First-principles data

AlF in P4/mmm, no. 123
functional: DFT (r2SCAN)
unit-cell volume: 1034 Å³
number of formula units Z: 38
volume per atom: 13.61 Å³

NiWSb2 in P63/mmc
functional: hybrid DFT (HSE06)
unit-cell volume (Z = 2): 147.1 Å³

Be3ZnPo4 in P-43m
functional: DFT (r2SCAN)
unit-cell volume: 214.8 Å³
number of formula units Z: 1
volume per atom: 26.85 Å³

Pd<sub>2</sub>SnRuTe<sub>6</sub> in R-3m, no. 166
functional: r2SCAN+rVV10
unit-cell volume (hexagonal axes): 759.0 Å³
number of formula units Z: 3

ZrV<sub>3</sub>B<sub>4</sub> in Pmm2, no. 25
functional: DFT (r2SCAN)
unit-cell volume: 81.16 Å³
number of formula units Z: 1

GeI<sub>2</sub> in R-3m, no. 166
functional: rVV10
unit-cell volume (hexagonal axes): 330.9 Å³
number of formula units Z: 3

CuAl7 in Fm-3m
functional: DFT (r2SCAN)
unit-cell volume (Z = 4): 488.6 Å³
volume per atom: 15.27 Å³

YHfInGa in F-43m, no. 216
functional: SOGGA
unit-cell volume (16 atoms): 341.5 Å³
volume per atom: 21.35 Å³

MgF2 in Pbcn
functional: DFT (r2SCAN)
unit-cell volume (12 atoms): 128.4 Å³

Y<sub>5</sub>Au<sub>2</sub>Si<sub>2</sub> in Cmce, no. 64
functional: DFT (r2SCAN)
unit-cell volume (Z = 4): 870.1 Å³

HfIn2Tl in I-4m2
functional: DFT (PBEsol)
unit-cell volume: 177.0 Å³
number of formula units Z: 2

Li<sub>4</sub>Zn<sub>2</sub>InSbS<sub>8</sub> in P2, no. 3
functional: r2SCAN+rVV10
unit-cell volume: 336.2 Å³
number of formula units Z: 1

Zn<sub>2</sub>Hg<sub>2</sub>Se<sub>3</sub>Te in P3m1, no. 156
functional: Stillinger-Weber (force field)
unit-cell volume (8 atoms): 213.3 Å³
volume per atom: 26.67 Å³

1T-PdSe<sub>2</sub>
functional: HSE06+D3(BJ)
unit-cell volume: 55.64 Å³
number of formula units Z: 1
volume per atom: 18.55 Å³

NbS in P-6m2, no. 187
functional: MACE-MPA-0 (machine-learned potential)
unit-cell volume: 30.99 Å³
number of atoms in the cell: 2
volume per atom: 15.49 Å³

Nb<sub>2</sub>Rh<sub>2</sub>TlSb in I-42d, no. 122
functional: MS0
unit-cell volume: 466.4 Å³
number of formula units Z: 4

brownmillerite Ca<sub>2</sub>MnAlO<sub>5</sub>
functional: PBE+U
unit-cell volume (36 atoms): 444.2 Å³

LaYNb<sub>2</sub>O<sub>8</sub> in P2, no. 3
functional: DFT (PBE)
unit-cell volume: 158.8 Å³
number of formula units Z: 1

Hf<sub>2</sub>Pd<sub>3</sub>Cu in P4mm, no. 99
functional: DFT (r2SCAN)
unit-cell volume (Z = 1): 98.28 Å³
volume per atom: 16.38 Å³

SrLaBiTe in P4/mmm, no. 123
functional: r2SCANh
unit-cell volume (Z = 1): 148.4 Å³

ScBiS<sub>3</sub> in P-1, no. 2
functional: DFT (PBEsol)
unit-cell volume: 482.6 Å³
number of atoms in the cell: 20
volume per atom: 24.13 Å³

ZnTe in F-43m, no. 216
functional: AFQMC
unit-cell volume (Z = 4): 225.4 Å³

Pb<sub>2</sub>SnHf<sub>3</sub>O<sub>9</sub> in Cmmm, no. 65
functional: MACE-MPA-0 (machine-learned potential)
unit-cell volume: 430.1 Å³
number of formula units Z: 2
volume per atom: 14.34 Å³

Ge4SPoTe2 in Fmm2
functional: DFT (PBEsol)
unit-cell volume: 818.2 Å³
number of atoms in the cell: 32

LaRu<sub>3</sub>B<sub>2</sub> in P6/mmm, no. 191
functional: DFT-LDA
unit-cell volume: 78.10 Å³
number of atoms in the cell: 6
volume per atom: 13.02 Å³

perovskite RbCoF<sub>3</sub>
functional: DFT (r2SCAN)
unit-cell volume (5 atoms): 69.45 Å³

LaCoAuGa<sub>2</sub> in P4/nmm, no. 129
functional: optPBE-vdW
unit-cell volume: 195.6 Å³
number of formula units Z: 2

MgPt<sub>2</sub>In in I4/mmm, no. 139
functional: hybrid DFT (HSE06)
unit-cell volume (8 atoms): 131.7 Å³

ReAg in Cmmm, no. 65
functional: DFT (PBE)
unit-cell volume (Z = 2): 65.03 Å³
volume per atom: 16.26 Å³

WMoCo<sub>2</sub>Al<sub>4</sub> in Pmm2, no. 25
functional: DFT (PBE)
remark: not the ground state
unit-cell volume: 111.5 Å³
number of formula units Z: 1

Cs6Ga17Ge4As13 in F-43m
functional: r2SCAN+rVV10
unit-cell volume: 3891 Å³
number of formula units Z: 4

V6SnSb in Pm-3
functional: HSEsol+SOC
unit-cell volume: 114.3 Å³
number of atoms in the cell: 8